First-principles data

Within r2SCAN, CrBe12 (space group I4/mmm, no. 139) is found to have a shear modulus of 149 GPa, a Young's modulus of elasticity of 316 GPa, a Poisson ratio of 0.06, a D_calc of 2.47 g cm⁻³, a bulk modulus −V(∂P/∂V) of 120 GPa and a universal elastic anisotropy (AU) of 0.07. Experiment gives it a density of 2.43 g/cm³ (298 K).
Cr4Mn (space group C2/m, no. 12) was studied in r2SCAN, where its shear modulus equals 47.4 GPa, its Young's modulus of elasticity equals 121 GPa, its Poisson ratio equals 0.28, its D_calc equals 6.48 g cm⁻³, its bulk modulus −V(∂P/∂V) equals 89.3 GPa and its universal elastic anisotropy (AU) equals 9.1.
ZrPtGa5 (space group P4/mmm, no. 123) was studied in r2SCAN, where its shear modulus equals 38.7 GPa, its Young's modulus of elasticity equals 104 GPa, its Poisson ratio equals 0.35, its D_calc equals 8.69 g cm⁻³, its bulk modulus −V(∂P/∂V) equals 113 GPa and its universal elastic anisotropy (AU) equals 0.25.
RbMnP2O7 (space group P21/c) was studied in r2SCAN+U, where its shear modulus equals 36.4 GPa, its Young's modulus of elasticity equals 90.1 GPa, its Poisson ratio equals 0.24, its D_calc equals 3.46 g cm⁻³, its bulk modulus −V(∂P/∂V) equals 56.4 GPa and its universal elastic anisotropy (AU) equals 0.44.
Within r2SCAN+rVV10, FeZr4Ru3Te4 (space group Pm, no. 6) is found to have a shear modulus of 63 GPa and a Young's modulus of elasticity of 166 GPa.
Within r2SCAN, ZnAlPSe (space group R3m) is found to have a shear modulus of 41 GPa and a Young's modulus of elasticity of 104 GPa.
Within r2SCAN+rVV10, In2SeS (space group R3m) is found to have a shear modulus of 19.0 GPa, a Young's modulus of elasticity of 48.6 GPa, a Poisson ratio of 0.28, a D_calc of 5.70 g cm⁻³, a bulk modulus −V(∂P/∂V) of 34.9 GPa and a universal elastic anisotropy (AU) of 0.47.
Y3Mg3IrCu2 (space group P-62m, no. 189) was studied in r2SCAN, where its shear modulus equals 23.6 GPa, its Young's modulus of elasticity equals 63.6 GPa, its Poisson ratio equals 0.35, its D_calc equals 5.71 g cm⁻³, its bulk modulus −V(∂P/∂V) equals 69.8 GPa and its universal elastic anisotropy (AU) equals 0.21.
Within r2SCAN, Sc2Pt9Ga (space group P4/mmm, no. 123) is found to have a shear modulus of 89.9 GPa, a Young's modulus of elasticity of 238 GPa, a Poisson ratio of 0.32, a D_calc of 17.1 g cm⁻³, a bulk modulus −V(∂P/∂V) of 226 GPa and a universal elastic anisotropy (AU) of 0.25.
Sc2AlSnC (space group P4/mmm, no. 123) was studied in r2SCAN, where its shear modulus equals 68.3 GPa, its Young's modulus of elasticity equals 170 GPa, its Poisson ratio equals 0.24, its D_calc equals 4.82 g cm⁻³, its bulk modulus −V(∂P/∂V) equals 110 GPa and its universal elastic anisotropy (AU) equals 0.35.
CaLa2Ni2 (space group Cmmm) was studied in r2SCAN, where its shear modulus equals 12.4 GPa, its Young's modulus of elasticity equals 33.5 GPa, its Poisson ratio equals 0.35, its D_calc equals 5.41 g cm⁻³, its bulk modulus −V(∂P/∂V) equals 36.0 GPa and its universal elastic anisotropy (AU) equals 1.0.
Ca2AgAu2 (space group Immm, no. 71) was studied in r2SCAN, where its shear modulus equals 22 GPa and its Young's modulus of elasticity equals 60 GPa.
PdAg2Zn5 (space group I4/mmm, no. 139) was studied in r2SCAN, where its shear modulus equals 31.3 GPa, its Young's modulus of elasticity equals 86.2 GPa, its Poisson ratio equals 0.38, its D_calc equals 9.15 g cm⁻³, its bulk modulus −V(∂P/∂V) equals 118 GPa and its universal elastic anisotropy (AU) equals 6.5.
NiPt2 (space group I4/mmm) was studied in r2SCAN, where its shear modulus equals 97.5 GPa, its Young's modulus of elasticity equals 259 GPa, its Poisson ratio equals 0.33, its D_calc equals 17.9 g cm⁻³, its bulk modulus −V(∂P/∂V) equals 247 GPa and its universal elastic anisotropy (AU) equals 0.44.
Within r2SCAN, Zr5Sn3 (space group P63/mcm, no. 193) is found to have a shear modulus of 58.6 GPa, a Young's modulus of elasticity of 150 GPa, a Poisson ratio of 0.28, a D_calc of 7.40 g cm⁻³, a bulk modulus −V(∂P/∂V) of 110 GPa and a universal elastic anisotropy (AU) of 0.26.
Within r2SCAN+rVV10, Y6Si2SbSe3 (space group C2/m, no. 12) is found to have a shear modulus of 48.4 GPa, a Young's modulus of elasticity of 119 GPa, a Poisson ratio of 0.23, a D_calc of 5.17 g cm⁻³, a bulk modulus −V(∂P/∂V) of 72.9 GPa and a universal elastic anisotropy (AU) of 0.59.
BiInTe (space group P-3m1) was studied in r2SCAN, where its shear modulus equals 11 GPa and its Young's modulus of elasticity equals 26 GPa.
Within r2SCAN, Mg5Pt6Cu (space group Immm, no. 71) is found to have a shear modulus of 63.0 GPa, a Young's modulus of elasticity of 166 GPa, a Poisson ratio of 0.31, a D_calc of 12.4 g cm⁻³, a bulk modulus −V(∂P/∂V) of 147 GPa and a universal elastic anisotropy (AU) of 1.3.
Within r2SCAN, CaYON (space group P4/mmm) is found to have a shear modulus of 106 GPa, a Young's modulus of elasticity of 254 GPa, a Poisson ratio of 0.20, a D_calc of 4.63 g cm⁻³, a bulk modulus −V(∂P/∂V) of 143 GPa and a universal elastic anisotropy (AU) of 0.01.
CaBeO2 (space group P3121, no. 152) was studied in r2SCAN, where its shear modulus equals 86 GPa and its Young's modulus of elasticity equals 216 GPa.
Mn3Ga4 (space group C2/m, no. 12) was studied in r2SCAN, where its shear modulus equals 55.7 GPa, its Young's modulus of elasticity equals 135 GPa, its Poisson ratio equals 0.22, its D_calc equals 6.95 g cm⁻³, its bulk modulus −V(∂P/∂V) equals 79.4 GPa and its universal elastic anisotropy (AU) equals 0.19.
Within r2SCAN, orthorhombic ZnGeN2 (space group Pna21, no. 33) is found to have a shear modulus of 104 GPa, a Young's modulus of elasticity of 262 GPa, a Poisson ratio of 0.26, a D_calc of 6.07 g cm⁻³, a bulk modulus −V(∂P/∂V) of 186 GPa and a universal elastic anisotropy (AU) of 0.15.
CaAgF4 (space group I4/mcm, no. 140) was studied in r2SCAN, where its shear modulus equals 35.2 GPa, its Young's modulus of elasticity equals 92.2 GPa, its Poisson ratio equals 0.31, its D_calc equals 4.54 g cm⁻³, its bulk modulus −V(∂P/∂V) equals 80.4 GPa and its universal elastic anisotropy (AU) equals 0.06.
Within r2SCAN+U, GdNi3O6 (space group C2/m, no. 12) is found to have a shear modulus of 71 GPa and a Young's modulus of elasticity of 180 GPa.